DFT results

When In2GaSb3 in I-4m2, #119 is calculated with PET-OMAD-S (machine-learned potential), the lowest optical phonon at the zone centre (negative if imaginary) is 44.30 cm⁻¹, the mean linear thermal expansion coefficient at 300 K is 6.187 10⁻⁶/K, the mean Grüneisen parameter at 300 K is 0.656, the heat capacity at constant pressure at 300 K is 145.08 J/(mol K) and the entropy at 298.15 K is 257.10 J/(mol K). When Au2Cd in Immm, #71 is calculated with PET-OMAD-S (machine-learned potential), the lowest optical phonon at the zone centre (negative if imaginary) is 69.21 cm⁻¹, the mean linear thermal expansion coefficient at 300 K is 13.69 10⁻⁶/K, the mean Grüneisen parameter at 300 K is 2.188, the heat capacity at constant pressure at 300 K is 75.57 J/(mol K) and the entropy at 298.15 K is 148.05 J/(mol K). When PdCo3Si4 in R3, #146 is calculated with PET-OMAD-S (machine-learned potential), the lowest optical phonon at the zone centre (negative if imaginary) is 138.3 cm⁻¹, the mean linear thermal expansion coefficient at 300 K is 10.21 10⁻⁶/K, the mean Grüneisen parameter at 300 K is 2.059, the heat capacity at constant pressure at 300 K is 177.28 J/(mol K) and the entropy at 298.15 K is 184.88 J/(mol K). When GaAlSb2 in Pmm2, #25 is calculated with PET-OMAD-S (machine-learned potential), the lowest optical phonon at the zone centre (negative if imaginary) is 42.49 cm⁻¹, the mean linear thermal expansion coefficient at 300 K is 4.529 10⁻⁶/K, the mean Grüneisen parameter at 300 K is 0.496, the heat capacity at constant pressure at 300 K is 93.32 J/(mol K) and the entropy at 298.15 K is 145.44 J/(mol K). When InGa3Al2N6 in Pmm2, #25 is calculated with DFT (PBEsol), the lowest optical phonon at the zone centre (negative if imaginary) is 94.49 cm⁻¹, the mean electronic relative permittivity is 5.832, the mean linear thermal expansion coefficient at 300 K is 3.561 10⁻⁶/K, the mean Grüneisen parameter at 300 K is 0.785, the heat capacity at constant pressure at 300 K is 208.6 J/(mol K) and the entropy at 298.15 K is 189.7 J/(mol K). When AlB2 in P6/mmm, #191 is calculated with DFT-LDA, the lowest optical phonon at the zone centre (negative if imaginary) is 301.9 cm⁻¹, the mean linear thermal expansion coefficient at 300 K is 8.836 10⁻⁶/K, the thermal expansion coefficient across the c axis at 300 K is 5.664 10⁻⁶/K, the thermal expansion coefficient along the c axis at 300 K is 15.18 10⁻⁶/K, the mean Grüneisen parameter at 300 K is 1.636 and the heat capacity at constant pressure at 300 K is 47.91 J/(mol K). In experiments on it, the heat capacity is 43.64 J/(mol K) (AlB2 type). We ran DFT (PBEsol) on Sn2Au4SbBi in I4/mmm, #139 and found that its lowest optical phonon at the zone centre (negative if imaginary) is 27.53 cm⁻¹, its mean linear thermal expansion coefficient at 300 K is 11.25 10⁻⁶/K, its mean Grüneisen parameter at 300 K is 1.657, its heat capacity at constant pressure at 300 K is 202.24 J/(mol K) and its entropy at 298.15 K is 417.68 J/(mol K). We ran r2SCAN meta-GGA on NiAl in Pmmn, #59 and found that its lowest optical phonon at the zone centre (negative if imaginary) is 74.54 cm⁻¹, its mean linear thermal expansion coefficient at 300 K is 10.58 10⁻⁶/K, its mean Grüneisen parameter at 300 K is 1.731, its heat capacity at constant pressure at 300 K is 45.38 J/(mol K) and its entropy at 298.15 K is 49.96 J/(mol K). Experimentally, NiAl (B2 (CsCl type), Pm-3m) has a linear thermal expansion coefficient of 15.1 10⁻⁶/K. Experimentally, NiAl (Pm-3m) has a heat capacity of 10.984 cal/(mol K) (298 K). Experimentally, NiAl (cubic, Pm-3m) has a standard entropy of 54.1 J/(mol K) (298 K). When TiRuRhAl in P4mm is calculated with r2SCAN meta-GGA, the lowest optical phonon at the zone centre (negative if imaginary) is 155.4 cm⁻¹, the mean linear thermal expansion coefficient at 300 K is 7.025 10⁻⁶/K, the thermal expansion coefficient across the c axis at 300 K is 6.838 10⁻⁶/K, the thermal expansion coefficient along the c axis at 300 K is 7.400 10⁻⁶/K, the mean Grüneisen parameter at 300 K is 1.751 and the heat capacity at constant pressure at 300 K is 90.56 J/(mol K). We ran DFT (PBEsol) on Bi2Pd in Fm-3m, #225 and found that its lowest optical phonon at the zone centre (negative if imaginary) is 96.36 cm⁻¹, its mean linear thermal expansion coefficient at 300 K is 13.05 10⁻⁶/K, its mean Grüneisen parameter at 300 K is 2.113, its heat capacity at constant pressure at 300 K is 76.23 J/(mol K) and its entropy at 298.15 K is 144.84 J/(mol K). When chalcopyrite CuGaSe2 (under 2 GPa) is calculated with r2SCAN meta-GGA, the lowest optical phonon at the zone centre (negative if imaginary) is 62.02 cm⁻¹, the mean linear thermal expansion coefficient at 300 K is 7.086 10⁻⁶/K, the mean Grüneisen parameter at 300 K is 0.932, the heat capacity at constant pressure at 300 K is 94.56 J/(mol K) and the entropy at 298.15 K is 141.96 J/(mol K). Experimentally, CuGaSe2 (chalcopyrite, I-42d) at ambient pressure has a linear thermal expansion coefficient of 5.2 10⁻⁶/K (along c, 300 to 670 K). We ran DFT (PBEsol) on L12 ZrPt3 in Pm-3m, #221 and found that its lowest optical phonon at the zone centre (negative if imaginary) is 118.1 cm⁻¹, its mean linear thermal expansion coefficient at 300 K is 7.831 10⁻⁶/K, its mean Grüneisen parameter at 300 K is 2.365, its heat capacity at constant pressure at 300 K is 97.92 J/(mol K) and its entropy at 298.15 K is 148.36 J/(mol K).